DFT results

With GGA-PBE, we obtain for GaPO4 (Cmcm) a magnetic moment per formula unit of 0.00 μB.

With r²SCAN, we obtain for tetragonal Sr3Ca12Ag (No. 123) a magnetic moment per formula unit of 1.25 μB.

Calculations on cubic CrCoRuSi (No. 216) with r²SCAN yield a magnetic moment per formula unit of 3.0 μB.

Calculations on rhombohedral MoB6O12 (No. 148) with r²SCAN+rVV10 yield a magnetic moment per formula unit of 0.00 μB.

With HSE, we obtain for AgInTe2 (P-4m2) a magnetic moment per formula unit of 0.00 μB.

Calculations on cubic NiP3 (nickel triphosphide) (No. 204) with r²SCAN yield a magnetic moment per formula unit of 0.00 μB.

With r²SCAN+rVV10, we obtain for Na3AlF6 (Fm-3m) a magnetic moment per formula unit of 0.00 μB.

With r²SCAN, we obtain for tetragonal Dy2RePt3Si4 (No. 115) (remark: another spin order may be lower) a magnetic moment per formula unit of 9.74 μB.

Calculations on tetragonal Fe3Ni4As4 (No. 99) with r²SCAN yield a magnetic moment per formula unit of 2.52 μB.

With r²SCAN+rVV10, we obtain for trigonal Li2Ba2AgAsTe2 (No. 156) a magnetic moment per formula unit of 0.00 μB.

With vdW-DF-cx+SOC, we obtain for W3Pt6CoCu2 (Cmmm) (remark: another spin order may be lower) a magnetic moment per formula unit of 2.29 μB.

With r²SCAN+rVV10, we obtain for cubic Rb3RhF6 (No. 225) a magnetic moment per formula unit of 0.00 μB.

Calculations on Rb2VI5Br (I4mm) with LDA (remark: another spin order may be lower) yield a magnetic moment per formula unit of 1.00 μB.

With r²SCAN+rVV10, we obtain for orthorhombic SO (sulfur monoxide) (No. 20) a magnetic moment per formula unit of 0.00 μB.

With r²SCAN, we obtain for triclinic KNa2FeH6 (No. 2) a magnetic moment per formula unit of 0.00 μB.

Calculations on MnPd2Zn3 (P4/mmm) with r²SCAN yield a magnetic moment per formula unit of 0.00 μB.

Calculations on cubic KMnCl3 (potassium manganese chloride) (No. 221) with LDA yield a magnetic moment per formula unit of 0.00 μB.

Calculations on Zn2SnSiAs4 (I-4) with r²SCAN+rVV10 yield a magnetic moment per formula unit of 0.00 μB.

With r²SCAN+rVV10, we obtain for trigonal U(HPO3)2 (uranium(IV) phosphite) (No. 164) a magnetic moment per formula unit of 0.00 μB.

Calculations on cubic NbCo4Ag (No. 216) with r²SCAN yield a magnetic moment per formula unit of 5.83 μB.

With r²SCAN+rVV10, we obtain for K2YScSe4 (P2/m) a magnetic moment per formula unit of 0.00 μB.

Calculations on RuCuBe2 (P4/mmm) with GGA-PBEsol yield a magnetic moment per formula unit of 0.00 μB.

With r²SCAN+rVV10, we obtain for triclinic Cu3InO3 (No. 2) a magnetic moment per formula unit of 0.00 μB.

Calculations on trigonal WReS3Se (No. 156) with r²SCAN (remark: another spin order may be lower) yield a magnetic moment per formula unit of 0.86 μB.